Calculated properties

When Rb2Li2PaTe4 (C2/m, monoclinic) is calculated with r2SCAN+rVV10, the calculated bandgap energy is 0.87 eV. When SrPdAsO6 (P312, trigonal) is calculated with r2SCAN meta-GGA, the volume-specific absorption cross-section σ_abs/V of a small sphere in H₂O (400–700 nm) is 4.2 μm²/μm³ and the volume-specific absorption cross-section σ_abs/V of a small sphere in H₂O (700–1350 nm) is 8.1 μm²/μm³. We ran HSE06 + SOC on Cd3O2S (Cc, monoclinic) and found that its ratio of electrical conductivity to relaxation time at 600 K without doping is 8.5e-05 ×10¹⁸ per Ω m s and its ratio of electrical conductivity to relaxation time at 900 K without doping is 0.0069 ×10¹⁸ per Ω m s. We ran HSE06 + SOC on Sr2Bi3 (Pnna) and found that its thermoelectric power of the undoped crystal parallel to the c axis at 300 K is -5 μV/K, its thermoelectric power of the undoped crystal parallel to the c axis at 600 K is -9 μV/K and its thermoelectric power of the undoped crystal parallel to the c axis at 900 K is -12 μV/K. When PtIn2 (Fm-3m, cubic) is calculated with r2SCAN meta-GGA, the reflectivity (450 nm) is 35 %, the reflectivity (550 nm) is 63 %, the reflectivity (633 nm) is 80 % and the reflectivity (650 nm) is 82 %. We ran r2SCAN+rVV10 on a sheet of W2Mo3S10 (Cm) (2 layers) (remark: doubtful) and found that its surface ionization potential (IP) is 5.65 eV. When amorphous 50SnO2·30GeO2·20WO3 is calculated with r2SCAN+rVV10 (remark: a learned potential made the glass), the vibrational specific heat (harmonic, T = 500 K) is 0.454 kJ/(kg K) and the vibrational specific heat (harmonic, T = 600 K) is 0.472 kJ/(kg K). When C26H32N4O8Zn (P-1) is calculated with r2SCAN+rVV10, the G-modulus is 8.0 GPa, the tensile modulus is 21.0 GPa, the Poisson's ratio is 0.31, the mass density is 1.61 g/cm^3, the bulk modulus (K) is 15.8 GPa and the universal anisotropy index A^U is 7.4. We ran r2SCAN meta-GGA on Hf3NiPd3As4 (Pm, monoclinic) and found that its Fermi-level density of states g(EF) in the presence of SOC is 0.10 per eV per atom. When Zn_S in Dy2ZnS4 (Pnma, orthorhombic) (Wyckoff position 8d at (0.17, 0.52, 0.25), chemical potential limit that minimizes the defect formation energy) is calculated with r2SCAN with HSE06 band edges (remark: further charges may be stable), the formation energy with the Fermi level at midgap is 1.77 eV. When NaNiGaF6 (P42nm, tetragonal) is calculated with r2SCAN+U, the atomic volume is 11.7 Å³ per atom. When mobile electrons in Cd2Sn2SbAs3 (C2, monoclinic) is calculated with HSE06 + SOC, the maximum PF/τ at 600 K with a Seebeck coefficient of at least 100 μV/K in magnitude is 1.4 ×10¹⁰ W/(m K² s) and the maximum PF/τ at 900 K with a Seebeck coefficient of at least 100 μV/K in magnitude is 3.1 ×10¹⁰ W/(m K² s). We ran r2SCAN shifted to the HSE06 gap on TbBi2O4Cl (P4/mmm) (remark: 4f levels left out) and found that its calculated excess of the optical onset over the energy gap is 0.53 eV, its threshold energy for direct absorption of 10 per micrometer is 4.62 eV, its α at 589 nm (direct transitions only) is 0.00 per μm and its η_max of an ideal 0.5 μm thick solar cell (direct transitions only) is 4.6 %. When Sc2NbAs3 (I4/mmm, tetragonal) is calculated with LDA (VWN), the near-Fermi-level density of states (DOS, window half-width ≈ 0.2 eV) is 0.586 states/eV per atom. When Sr2Ag2RuO6 (C2/m, monoclinic) is calculated with HSE06 hybrid DFT, the calculated minimum direct band gap is 0.69 eV. When PbCdSe2 (C2/m) is calculated with PET-MAD-S 1.6 (machine-learned potential) (remark: without LO-TO splitting), the maximum zone-center phonon frequency (no LO-TO splitting) is 156 1/cm. When La4Pd9Al24 (P-1, triclinic) is calculated with r2SCAN meta-GGA, the E_form is -0.73 eV atom⁻¹. When BaCuFeF7 (C2) is calculated with r2SCAN+U shifted to the HSE06 gap, the RI (long-wavelength limit) is 1.55, the optical dielectric constant is 2.39, the refractive index n (λ = 589 nm) is 1.56, the static electronic birefringence is 0.023, the birefringence value (Δn) at λ = 589 nm is 0.024 and the Abbe number is 62. We ran HSE06 hybrid DFT on Cs3RbHg2Cl8 (P-3m1, trigonal) and found that its calculated minimum direct band gap is 4.52 eV, its calculated energy gap including spin-orbit interaction is 4.46 eV and its calculated minimum vertical band gap in the presence of SOC is 4.46 eV. When a sheet of Sn4PtS8Se2 (Cm) (2 layers) is calculated with rVV10, the cleavage energy is 0.38 J/m2. We ran r2SCAN+rVV10 on AgInSbSe4 (Imma, orthorhombic) and found that its mean phonon frequency ⟨ω⟩ for Ag atoms is 82 1/cm, its mean phonon frequency ⟨ω⟩ for In atoms is 105 1/cm, its mean phonon frequency ⟨ω⟩ for Sb atoms is 111 1/cm and its mean phonon frequency ⟨ω⟩ for Se atoms is 131 1/cm. When P3121 BeF2(01-11) on Fm-3m RbH(100), fit 2 is calculated with r2SCAN+rVV10, the W_sep is 0.883 J/m2, the shortest film–substrate distance is 1.42 angstrom and the potential step due to the interface dipole is 2.26 eV. We ran r2SCAN+rVV10 on Li4Ba3Bi4 (Immm, orthorhombic) and found that its zz component of the Li electric-field-gradient tensor in its principal axis system is 0.02 ×10²¹ V/m². We ran r2SCAN with HSE06 band edges on S on F's site in Na5Nd4Si4O16F (I-4) (in the growth that favours it most) (remark: further charges may be stable) and found that its formation energy (charge +3, Fermi level at VBM) is -2.83 eV, its formation energy (charge +2, Fermi level at VBM) is -1.13 eV, its formation energy (charge 0, Fermi level at VBM) is 2.55 eV and its formation energy (charge -1, Fermi level at VBM) is 4.82 eV. We ran GGA-PBEsol on a (010)-oriented surface of V3C (Cmcm, orthorhombic) (t_film = 12.6 Å) and found that its work function is 4.39 eV. When Na2CuPS4 (I-4, tetragonal) is calculated with r2SCAN + SOC, the spin splitting ΔEVB is 0.00 meV and the conduction-electron spin splitting is 8 meV. When Mn4Ta2O9 (Cc, monoclinic) is calculated with r2SCAN+U shifted to the HSE06 gap, the RI (long-wavelength limit) is 2.10, the optical dielectric constant is 4.43, the refractive index n (λ = 589 nm) is 2.17, the static electronic birefringence is 0.038, the birefringence value (Δn) at λ = 589 nm is 0.041 and the Abbe number is 24. We ran HSE06 hybrid DFT on MgGa2Se4 (magnesium gallium selenide) (P-42m, tetragonal) and found that its E_form is -0.91 eV atom⁻¹. We ran r2SCAN meta-GGA on TaVCo2 (P4/mmm) and found that its mean Ta Bader volume is 14.4 Å3, its mean V Bader volume is 10.5 Å3 and its mean Co Bader volume is 14.2 Å3. When NbPd2Al (P4/mmm, tetragonal) is calculated with DFT-LDA, the near-Fermi-level density of states (DOS, window half-width ≈ 0.2 eV) is 0.579 states/eV per atom and the Fermi velocity averaged over the Fermi surface is 4.823 10⁵ m/s. We ran PBE0 on V_Hf in ordered Hf0.5Zr0.5O2 (Pc, monoclinic) (ordered alloy phase) (remark: v_Hf can rearrange into a lower defect) and found that its metastable triple acceptor level (3−/2−) above Ev is 2.52 eV and its metastable transition level (4−/3−) above Ev is 2.08 eV. When an orthorhombic HfSi2(010)/rhombohedral GeTe(11-20) junction is calculated with r2SCAN+rVV10 (remark: this method failed a lab check: work of separation), the W_sep is 1.85 J/m2.